PET-OMat-S (machine-learned potential) gives monoclinic Rb2Li2HfTe4 [C2/m, monoclinic] (remark: without LO-TO splitting) a highest phonon wavenumber at q = 0 (without LO–TO splitting) of 353 cm-1. r2SCAN+U predicts that monoclinic Ca2BiCrO6 [P2_1/m, monoclinic] (600 K) has a phonon thermal conductivity in the a direction inside one 100 nm grain of 1.6 W/(m K), a κL along b in a single 100 nm grain of 2.0 W/(m K) and a c-axis lattice thermal conductivity of a single 100 nm grain of 1.8 W/(m K). DFT (PBEsol) gives the trigonal RuAgCu2 (11-20) surface [P3m1, trigonal] (5.3 Å slab) an average nearest-neighbour interatomic distance of 2.470 Å, a z_max − z_min of the slab's atomic positions of 4.349 Å and a shortest nearest-neighbor distance of 2.396 Å. r2SCAN+U shifted to the HSE06 gap gives tetragonal Ba2AlWO6 [I4/mmm, tetragonal] a computed E_onset − Eg of 1.57 eV, a direct absorption edge (α = 10 μm⁻¹) of 2.92 eV, a direct absorption coefficient at 589 nm of 0.054 per μm and an ideal solar cell efficiency for a 0.5 μm thick absorber with direct absorption only of 3.3 %.